Computed values

We ran MACE-MPA-0 (machine-learned potential) on La2Si2O7 (C2/m, No. 12) and found that its K0 is 112 GPa. We ran DFT (PBEsol) on Sr4SSe3 (Cmmm, No. 65) (at the lattice parameters of Ba4SSe3) and found that its K0 is 21 GPa. When Pd7AuGe (Imm2, No. 44) is calculated with DFT (PBEsol), the K0 is 193 GPa. When Ca2Ir2Zn3Ga (Cm, No. 8) is calculated with DFT (r2SCAN), the K0 is 56 GPa. When BaAl2Po4 (I422, No. 97) is calculated with PET-MAD-S 1.6 (machine-learned potential), the K0 is 22 GPa. When Ba4SrCaN2Bi2 (Cmmm, No. 65) is calculated with SevenNet-0 (machine-learned potential), the K0 is 41 GPa. When Li2TaIr4Al (P4/mmm, No. 123) is calculated with DFT (PBEsol), the K0 is 222 GPa. We ran DFT (r2SCAN) on Cu2HgSiSe2S2 (C2, No. 5) and found that its K0 is 73 GPa. We ran r²SCAN+U on CuV5O12 (C2, No. 5) and found that its K0 is 72 GPa. When BaAgBiTe3 (P21/m, No. 11) is calculated with r²SCAN+rVV10, the K0 is 34 GPa. We ran DFT (r2SCAN) on NiPt2Zn (Cmmm) and found that its K0 is 213 GPa. When Zn3Rh3O8 (R-3m, No. 166) is calculated with DFT (r2SCAN), the K0 is 190 GPa. We ran DFT (r2SCAN) on LaMg3Rh8 (R3m) and found that its K0 is 155 GPa. We ran DFT (r2SCAN) on SrCa6Ag2 (C2/m) and found that its K0 is 21 GPa. We ran DFT (PBEsol) on ZrNi2P2 (P-3m1) and found that its K0 is 175 GPa. When FeRhAs4 (P2/m, No. 10) is calculated with DFT (r2SCAN), the K0 is 135 GPa. We ran DFT (r2SCAN) on Pr2AuP3 (Pnma, No. 62) and found that its K0 is 79 GPa. We ran DFT (r2SCAN) on HfPdGe (P21/m, No. 11) and found that its K0 is 169 GPa. When IrSi3P2 (P1, No. 1) is calculated with DFT (r2SCAN), the K0 is 142 GPa. When Ni5(PO4)2(P2O7)2 (P21/c, No. 14) is calculated with r²SCAN+U, the K0 is 64 GPa. We ran DFT (r2SCAN) on Ca4Al5 (P63/mmc) and found that its K0 is 44 GPa. When TlFeOF2 (P4/mmm, No. 123) is calculated with r²SCAN+U, the K0 is 105 GPa. When TiCu2Ge (P4/mmm, No. 123) is calculated with SevenNet-l3i5 (machine-learned potential), the K0 is 126 GPa. We ran DFT (r2SCAN) on La6AuIn2 (P-62m) and found that its K0 is 36 GPa.